Within r2SCAN+rVV10 with HSE06 band edges, Sb$_\text{Sn}$ in monoclinic SnPO$_{3}$F in P2$_{1}$/c (optimal growth conditions for forming the defect) (remark: further charges may be stable) is found to have a formation energy with the Fermi level at midgap of 1.04 eV. Li$_\text{Mg}$ in orthorhombic CaMgSi in Pnma (optimal growth conditions for forming the defect) was studied in r2SCAN with HSE06 band edges, where its formation energy with the Fermi level at midgap equals -0.11 eV. Within r2SCAN+rVV10 with HSE06 band edges, F$_\text{Se}$ in monoclinic Sn$_{2}$P$_{2}$Se$_{6}$ in P2$_{1}$/c (Wyckoff site 4e at 0.1, 0.19, 0.94, growth conditions giving the lowest defect formation energy) (remark: further charges may be stable) is found to have a formation energy with the Fermi level at midgap of 0.80 eV. Within r2SCAN with HSE06 band edges, N$_\text{Se}$ in trigonal La$_{2}$O$_{2}$Se in P-3m1 (optimal growth conditions for forming the defect) is found to have a formation energy with the Fermi level at midgap of 1.47 eV. Al vacancy in Ba3Al3As5 in R-3c (site 18e at 0.27 0 0.25, in the growth that favours it most) was studied in r2SCAN+rVV10 with HSE06 band edges (remark: further charges may be stable), where its formation energy with the Fermi level at midgap equals 0.67 eV. Vanadium at the In position in InAs (optimal growth conditions for forming the defect) was studied in r2SCAN+rVV10 with HSE06 band edges, where its formation energy with the Fermi level at midgap equals 1.24 eV. Be$_\text{B}$ in calcite-type ScBO$_{3}$ (optimal growth conditions for forming the defect) was studied in r2SCAN with HSE06 band edges (remark: further charges may be stable), where its formation energy with the Fermi level at midgap equals 0.50 eV. Within r2SCAN with HSE06 band edges, Cr$_\text{Mg}$ in majindeite (Mg$_{2}$Mo$_{3}$O$_{8}$) (2b site (1/3, 2/3, 0.44), under the growth conditions most favorable for the defect) (remark: further charges may be stable) is found to have a formation energy with the Fermi level at midgap of -0.42 eV. Within r2SCAN with HSE06 band edges, Dy$_\text{Zn}$ in tetragonal Zn$_{3}$BeSe$_{4}$ in I-42m (2a site at x = 0, y = 0, z = 0, growth conditions giving the lowest defect formation energy) (remark: further charges may be stable) is found to have a formation energy with the Fermi level at midgap of 1.40 eV. H$_\text{i}$ in hexagonal La$_{3}$CuSiS$_{7}$ in P6$_{3}$ (optimal growth conditions for forming the defect) was studied in r2SCAN with HSE06 band edges, where its formation energy with the Fermi level at midgap equals 1.72 eV. Within r2SCAN with HSE06 band edges, Li$_\text{Mg}$ in orthorhombic MgTe$_{2}$O$_{5}$ in Pbcn (optimal growth conditions for forming the defect) is found to have a formation energy with the Fermi level at midgap of -0.27 eV. Within r2SCAN+rVV10 with HSE06 band edges, Ge$_\text{As}$ in rhombohedral SbAsTeSe$_{2}$ in R3m (optimal growth conditions for forming the defect) is found to have a formation energy with the Fermi level at midgap of 0.21 eV. V$_\text{P}$ in monoclinic SrCa$_{4}$P$_{8}$ in C2/m (Wyckoff 4i, x = 0.45, y = 0, z = 0.34, growth conditions giving the defect its lowest formation energy) was studied in r2SCAN with HSE06 band edges, where its formation energy with the Fermi level at midgap equals 1.33 eV. Within r2SCAN with HSE06 band edges, H$_\text{i}$ in orthorhombic MgPd$_{2}$PtO$_{6}$ in Cmmm (in equilibrium with the competing phases the host would decompose into) is found to have a formation energy with the Fermi level at midgap of 1.19 eV. Within r2SCAN with HSE06 band edges, N$_\text{O}$ in monoclinic La$_{2}$MgPtO$_{6}$ in P2$_{1}$/c (Wyckoff site 4e at 0.26, 0.71, 0.04, growth conditions giving the lowest defect formation energy) is found to have a formation energy with the Fermi level at midgap of 3.62 eV. Interstitial S in Tl3BS3 in P21/m (in the growth that favours it most) was studied in r2SCAN with HSE06 band edges (remark: further charges may be stable), where its formation energy with the Fermi level at midgap equals 0.52 eV.